{"formula": "MgTiIrAl", "sg": "No. 216", "case": "at T = 600 K", "xc": "DFT-r2SCAN", "Λ_median of heat-carrying phonons [nm]": 18, "median group speed of heat-conducting phonon modes [km/s]": 2.9, "median phonon lifetime (heat-carrying modes) [ps]": 6.8}
{"formula": "Ni2P5O15", "sg": "No. 13", "case": "at T = 300 K", "xc": "r2SCAN+U", "Λ_median of heat-carrying phonons [nm]": 8.2, "median group speed of heat-conducting phonon modes [km/s]": 2.6, "median phonon lifetime (heat-carrying modes) [ps]": 3.1}
{"formula": "BaSr4Au2O8", "sg": "I4/mmm", "case": "at 600 K", "xc": "DFT-r2SCAN", "Λ_median of heat-carrying phonons [nm]": 8.5, "median group speed of heat-conducting phonon modes [km/s]": 2.7, "median phonon lifetime (heat-carrying modes) [ps]": 3.3}
{"formula": "elemental phosphorus", "sg": "No. 164", "case": "at T = 300 K", "xc": "r2SCAN+rVV10", "Λ_median of heat-carrying phonons [nm]": 130, "median group speed of heat-conducting phonon modes [km/s]": 4.1, "median phonon lifetime (heat-carrying modes) [ps]": 24}
{"formula": "Ge8Se7S", "sg": "No. 2", "case": "at T = 600 K", "xc": "r2SCAN+rVV10", "Λ_median of heat-carrying phonons [nm]": 16, "median group speed of heat-conducting phonon modes [km/s]": 1.7, "median phonon lifetime (heat-carrying modes) [ps]": 8.8}
{"formula": "Ca6ZrSe8", "sg": "Fm-3m", "case": "at 300 K", "xc": "r2SCAN+rVV10", "Λ_median of heat-carrying phonons [nm]": 24, "median group speed of heat-conducting phonon modes [km/s]": 2.2, "median phonon lifetime (heat-carrying modes) [ps]": 11}
{"formula": "nickel", "case": "at T = 300 K", "xc": "DFT-r2SCAN", "Λ_median of heat-carrying phonons [nm]": 21, "median group speed of heat-conducting phonon modes [km/s]": 2.6, "median phonon lifetime (heat-carrying modes) [ps]": 6.2}
{"formula": "copper magnesium tin selenide", "sg": "No. 111", "case": "at T = 300 K", "xc": "DFT-r2SCAN", "Λ_median of heat-carrying phonons [nm]": 120, "median group speed of heat-conducting phonon modes [km/s]": 2.0, "median phonon lifetime (heat-carrying modes) [ps]": 59}
{"formula": "AgCuGaF6", "sg": "No. 15", "case": "at T = 300 K", "xc": "DFT-r2SCAN", "Λ_median of heat-carrying phonons [nm]": 4.4, "median group speed of heat-conducting phonon modes [km/s]": 1.6, "median phonon lifetime (heat-carrying modes) [ps]": 2.9}
{"formula": "LiFeSi2O6 clinopyroxene", "sg": "No. 14", "case": "at T = 300 K", "xc": "r2SCAN+U", "Λ_median of heat-carrying phonons [nm]": 20, "median group speed of heat-conducting phonon modes [km/s]": 3.7, "median phonon lifetime (heat-carrying modes) [ps]": 4.5}
{"formula": "Cu2GaBS4", "sg": "No. 82", "case": "at T = 600 K", "xc": "DFT-r2SCAN", "Λ_median of heat-carrying phonons [nm]": 55, "median group speed of heat-conducting phonon modes [km/s]": 3.0, "median phonon lifetime (heat-carrying modes) [ps]": 14}
{"formula": "Mo6Co7", "sg": "R-3m", "case": "at 600 K", "xc": "DFT-r2SCAN", "Λ_median of heat-carrying phonons [nm]": 13, "median group speed of heat-conducting phonon modes [km/s]": 2.5, "median phonon lifetime (heat-carrying modes) [ps]": 5.1}
{"formula": "iron(III) selenite", "sg": "No. 176", "case": "at T = 600 K", "xc": "r2SCAN+U", "Λ_median of heat-carrying phonons [nm]": 12, "median group speed of heat-conducting phonon modes [km/s]": 2.3, "median phonon lifetime (heat-carrying modes) [ps]": 5.6}
{"formula": "rubidium beryllium fluoroborate", "sg": "No. 167", "case": "at T = 300 K", "xc": "DFT-r2SCAN", "Λ_median of heat-carrying phonons [nm]": 4.8, "median group speed of heat-conducting phonon modes [km/s]": 3.7, "median phonon lifetime (heat-carrying modes) [ps]": 1.2}
{"formula": "Ca2ZrSnO6", "sg": "No. 146", "case": "at T = 300 K", "xc": "DFT-r2SCAN", "Λ_median of heat-carrying phonons [nm]": 49, "median group speed of heat-conducting phonon modes [km/s]": 3.6, "median phonon lifetime (heat-carrying modes) [ps]": 10}
{"formula": "CaGeSiO5", "sg": "No. 15", "case": "at T = 300 K", "xc": "DFT-r2SCAN", "Λ_median of heat-carrying phonons [nm]": 31, "median group speed of heat-conducting phonon modes [km/s]": 4.2, "median phonon lifetime (heat-carrying modes) [ps]": 6.5}
{"formula": "LiAg3Ru2O6", "sg": "No. 12", "case": "at T = 600 K", "xc": "DFT-r2SCAN", "Λ_median of heat-carrying phonons [nm]": 18, "median group speed of heat-conducting phonon modes [km/s]": 2.9, "median phonon lifetime (heat-carrying modes) [ps]": 7.0}
{"formula": "Ga4As3N", "sg": "No. 215", "case": "at T = 600 K", "xc": "DFT-r2SCAN", "Λ_median of heat-carrying phonons [nm]": 66, "median group speed of heat-conducting phonon modes [km/s]": 2.5, "median phonon lifetime (heat-carrying modes) [ps]": 25}
{"formula": "Sc4Ti3O12", "sg": "P1", "case": "at 300 K", "xc": "DFT-r2SCAN", "Λ_median of heat-carrying phonons [nm]": 17, "median group speed of heat-conducting phonon modes [km/s]": 4.4, "median phonon lifetime (heat-carrying modes) [ps]": 3.9}
{"formula": "BaPr2Sc2O7", "sg": "No. 136", "case": "at T = 600 K", "xc": "DFT-r2SCAN", "Λ_median of heat-carrying phonons [nm]": 22, "median group speed of heat-conducting phonon modes [km/s]": 3.0, "median phonon lifetime (heat-carrying modes) [ps]": 7.7}
{"formula": "SmSF", "sg": "No. 129", "case": "at T = 600 K", "xc": "DFT-r2SCAN", "Λ_median of heat-carrying phonons [nm]": 12, "median group speed of heat-conducting phonon modes [km/s]": 2.7, "median phonon lifetime (heat-carrying modes) [ps]": 4.0}
{"formula": "YWN3", "sg": "Pm", "case": "at 300 K", "xc": "DFT-r2SCAN", "Λ_median of heat-carrying phonons [nm]": 66, "median group speed of heat-conducting phonon modes [km/s]": 3.2, "median phonon lifetime (heat-carrying modes) [ps]": 18}
{"formula": "AgGa5Se8", "sg": "P-42m", "case": "at 600 K", "xc": "r2SCAN+rVV10", "Λ_median of heat-carrying phonons [nm]": 11, "median group speed of heat-conducting phonon modes [km/s]": 1.6, "median phonon lifetime (heat-carrying modes) [ps]": 6.7}
{"formula": "kagome-staircase nickel orthovanadate", "case": "at T = 300 K", "xc": "r2SCAN+U", "Λ_median of heat-carrying phonons [nm]": 80, "median group speed of heat-conducting phonon modes [km/s]": 3.6, "median phonon lifetime (heat-carrying modes) [ps]": 21}